DFT results

## CCl₃F₃Ge (space group C2/m)
r2SCAN+D3(BJ)-ATM results
E_f: -1.39 eV per atom

## NaBaLaBr6 (space group P3)
HSE06 hybrid DFT results
E_f: -2.23 eV per atom